Simulation summary

## rhombohedral BaAuZn2 intermetallic in #166
TM results
unit-cell volume (hexagonal axes): 292.5 Å³
number of formula units Z: 3